DFT results

Q: What does r²SCAN+U+rVV10 give for Ni2Fe2O3(TeO3)2 in P321?
A: The unit-cell volume is 193.0 Å³ and the number of formula units Z is 1.

Task: estimate the r2SCAN result for simple cubic Bi in Pm-3m.
Answer: unit-cell volume 34.52 Å³, number of atoms in the cell 1 and volume per atom 34.52 Å³

Q: What does r2SCAN give for AuHg2AlS4 in I-42m?
A: The cell volume V (16 atoms) is 373.7 Å³.

Task: estimate the AM05 result for LiZnN in F-43m.
Answer: unit cell volume (12 atoms) 115.4 Å³

Q: What does r²SCAN+rVV10 give for PbSbO2I in Cmcm?
A: The volume of the unit cell is 432.4 Å³ and the number of formula units Z is 4.

Task: estimate the r2SCAN result for La2YZnO in P4/mmm.
Answer: volume of the conventional unit cell 119.8 Å³ and number of formula units Z 1

Q: What does HSE06 give for MgIn2S4 in I-42m?
A: The unit cell volume is 358.4 Å³ and the number of atoms in the cell is 14.

Q: What does SevenNet-0+D3(BJ) (machine-learned potential) give for GeH2ClI in Pna21?
A: The unit cell volume (40 atoms) is 1030 Å³.

Task: estimate the r²SCAN+rVV10 result for Bi3AlO6 in Cmc21.
Answer: conventional cell volume (40 atoms) 580.8 Å³

Q: What does PBEsol+D3(BJ) give for CaBePH in P3m1?
A: The cell volume V (Z = 1) is 50.37 Å³ and the volume per atom is 12.59 Å³.

Q: What does r2SCAN give for HfAg5Sn2 in Pmm2?
A: The volume of the conventional unit cell is 155.6 Å³, the number of atoms in the cell is 8 and the volume per atom is 19.45 Å³.

Q: What does r2SCAN give for Au5Li in P-62m?
A: The cell volume V (6 atoms) is 103.5 Å³ and the volume per atom is 17.25 Å³.